Q: What does DFT-r2SCAN give for Hf2CuGa2 intermetallic (#12)?
A: The interband ε2 (3 eV) is 11 and the interband ε2 (5 eV) is 11.

Task: estimate the DFT-r2SCAN result for ordered Zn2In0.5Ga0.5 (#216).
Answer: interband ε2 (3 eV) 4.3 and interband ε2 (5 eV) 0.97

Q: What does DFT-r2SCAN give for YCu3Zn2 (P6/mmm)?
A: The interband ε2 (3 eV) is 7.1 and the interband ε2 (5 eV) is 6.2.

Q: What does DFT-r2SCAN give for the plutonium platinum hydride PuPtH6 (#166)?
A: The interband ε2 (0.5 eV) is 26, the interband ε2 (0.75 eV) is 23, the interband ε2 (1 eV) is 13, the interband ε2 (1.25 eV) is 8.7, the interband ε2 (1.5 eV) is 4.8 and the interband ε2 (2 eV) is 2.7.

Q: What does DFT-r2SCAN give for SrAu6Ga intermetallic (#166)?
A: The interband ε2 (0.5 eV) is 68, the interband ε2 (0.75 eV) is 62, the interband ε2 (1 eV) is 35, the interband ε2 (1.25 eV) is 26, the interband ε2 (1.5 eV) is 28 and the interband ε2 (2 eV) is 17.

Q: What does DFT-r2SCAN give for HfFe2Al10 intermetallic (#63)?
A: The interband ε2 (3 eV) is 23 and the interband ε2 (5 eV) is 12.

Task: estimate the DFT-r2SCAN result for WC-type TaAs.
Answer: interband ε2 (0.5 eV) 16, interband ε2 (0.75 eV) 19, interband ε2 (1 eV) 18, interband ε2 (1.25 eV) 18, interband ε2 (1.5 eV) 20 and interband ε2 (2 eV) 23

Task: estimate the DFT-r2SCAN result for the titanium germanide Ti3Ge (#59).
Answer: interband ε2 (3 eV) 16 and interband ε2 (5 eV) 8.7

Task: estimate the DFT-r2SCAN result for ordered Ba0.5Sr0.5Ge (#26).
Answer: interband ε2 (0.5 eV) 8.2, interband ε2 (0.75 eV) 9.7, interband ε2 (1 eV) 9.7, interband ε2 (1.25 eV) 9.0, interband ε2 (1.5 eV) 6.6 and interband ε2 (2 eV) 14

Q: What does DFT-r2SCAN give for W2Ru5SiB2 (P4/mbm)?
A: The interband ε2 (0.5 eV) is 17, the interband ε2 (0.75 eV) is 14, the interband ε2 (1 eV) is 20, the interband ε2 (1.25 eV) is 25, the interband ε2 (1.5 eV) is 29 and the interband ε2 (2 eV) is 29.

Q: What does DFT-r2SCAN give for Ca2Pd2Al3 intermetallic (#12)?
A: The interband ε2 (0.5 eV) is 57, the interband ε2 (0.75 eV) is 42, the interband ε2 (1 eV) is 32, the interband ε2 (1.25 eV) is 21, the interband ε2 (1.5 eV) is 16 and the interband ε2 (2 eV) is 12.

Q: What does DFT-r2SCAN give for CaPd8Cu4 intermetallic (#139)?
A: The interband ε2 (3 eV) is 14 and the interband ε2 (5 eV) is 4.8.

Q: What does DFT-r2SCAN give for Li2Ti2Ir2GaSi (#115)?
A: The interband ε2 (3 eV) is 15 and the interband ε2 (5 eV) is 19.

Q: What does DFT-r2SCAN give for Au2AgGa (P4/mmm)?
A: The interband ε2 (0.5 eV) is 57, the interband ε2 (0.75 eV) is 35, the interband ε2 (1 eV) is 25, the interband ε2 (1.25 eV) is 15, the interband ε2 (1.5 eV) is 12 and the interband ε2 (2 eV) is 14.

Task: estimate the DFT-r2SCAN result for the lanthanum copper germanide La4CuGe8 (#25).
Answer: interband ε2 (3 eV) 12 and interband ε2 (5 eV) 9.6

Q: What does DFT-r2SCAN give for MgHfCo2 intermetallic (#225)?
A: The interband ε2 (0.5 eV) is 37, the interband ε2 (0.75 eV) is 36, the interband ε2 (1 eV) is 33, the interband ε2 (1.25 eV) is 32, the interband ε2 (1.5 eV) is 29 and the interband ε2 (2 eV) is 20.